Calculated properties

compound	space group	system	method	remark	result
In₂PtSr	Cmcm	-	r²SCAN	-	plasma frequency 4.23 eV; rms electron group velocity at E_F 6.40 ×10⁵ m/s; ρ_0λ product 19.0 ×10⁻¹⁶ Ω m²; minimum plasma energy ħω_p 3.39 eV; max. plasma freq. 4.89 eV; ρλ product along the best axis 14.9 ×10⁻¹⁶ Ω m²
CuYBC	P4/nmm	-	PET-OMat-S (machine-learned potential)	-	lowest optical-branch frequency at the BZ center (negative for an imaginary mode) 124.9 cm^-1
FeMnP₂	Pmc2₁	-	r²SCAN	-	mean net atomic charge of Mn from Bader analysis 0.70 e; mean net atomic charge of Fe from Bader analysis 0.43 e; mean net atomic charge of P from Bader analysis -0.57 e
NbSbO₄	Cc	-	a learned potential, harmonic, on a structure that the potential relaxed and DFT didn't	-	wavenumber of the lowest-lying q = 0 optical phonon computed with an ML potential (negative for an unstable mode) 83 cm^-1; ML-potential frequency of the top Gamma-point phonon excluding the LO shift 844 cm^-1; lowest vibrational wavenumber among modes that double the unit cell (machine-learned force field, negative when imaginary) 48 cm^-1; most negative phonon frequency (MLIP, 0 if no imaginary modes) 0 cm^-1; maximum phonon frequency (machine-learning potential) 933 cm^-1; first moment of the normalised phonon DOS from a machine-learned potential 363 cm^-1
Mg3Bi	P63/mmc	-	r²SCAN	-	electronic density of states at the Fermi level N(E_F) 0.40 per eV per atom
Sc3Ru2PdIn3	P-62m	-	r²SCAN	-	mean atoms-in-molecules (AIM) basin volume for Sc 11.4 Å^3; mean atoms-in-molecules (AIM) basin volume for Ru 25.6 Å^3; mean atoms-in-molecules (AIM) basin volume for Pd 21.3 Å^3; mean atoms-in-molecules (AIM) basin volume for In 21.1 Å^3
TiAlH6	R-3	on the lattice of CrAlH6	HSE06	doubtful: the run may have ended in a false, metastable or unconverged electronic or spin state	lowest optical-branch frequency at the BZ center (negative for an imaginary mode) -1289 cm^-1
Ir₂Ni₂W₃	Cmmm	recoil-free γ-ray resonance absorption by iridium-193	r²SCAN	-	δ_IS (Ir, rel. to Ir metal) 0.87 mm/s
C₁₈H₁₀CuN₄O₄	P-1	-	r²SCAN+rVV10	-	hydrostatic pressure coefficient of the energy gap 2.8 meV/GPa; calculated bandgap volume deformation potential α_V -0.05 eV; bulk modulus −V(∂P/∂V) 18.6 GPa
GaCoSc	P6₃/mmc	-	r²SCAN	-	ΔH_f -0.42 eV/atom
MoSe₂(0001) (P6₃/mmc) covered by MgRh₂O₄(111) (Fd-3m)	-	-	r²SCAN+rVV10 with HSE06 band edges	-	barrier height for holes going from the film to the substrate -0.556 eV; barrier height for electrons going from the substrate to the film 1.16 eV
VBi₂AsO₈	I-4	fixed Y₂VAsO₈ cell	HSE06	-	calculated energy band gap 3.34 eV
Pd₂ScSi₂	I4/mmm	-	r²SCAN	-	reflectivity (450 nm) 40 %; reflectivity (550 nm) 54 %; reflectivity (633 nm) 56 %; reflectivity (650 nm) 58 %
LiKSi₂O₅	P2₁	-	r²SCAN	-	single-crystal elastic constant C46 2.6 GPa
MnTiS₃O₁₂	R3c	for T = 300 K	r²SCAN+U	-	volumetric specific heat at constant volume 1.92 MJ/(m³ K)
RbSb₂	C2/m	-	r²SCAN + spin-orbit coupling	The undoped crystal's own electrons and holes change the coefficient by 10 μV/K or more up to 10¹⁸ per cm³ at 600 K and up to 10¹⁹ at 900 K, and the second set's often at heavier doping and lower temperature too. Those values, of which some even have their sign reversed, hang on the gap, and on giving electrons and holes the same relaxation time. r2SCAN usually makes a gap too narrow. HSE06 gives these bands a gap of 0.83 eV	relaxation-time-normalized electrical conductivity of the undoped crystal at 300 K 1.2e-05 ×10¹⁸ per Ω m s; relaxation-time-normalized electrical conductivity of the undoped crystal at 600 K 0.014 ×10¹⁸ per Ω m s; relaxation-time-normalized electrical conductivity of the undoped crystal at 900 K 0.20 ×10¹⁸ per Ω m s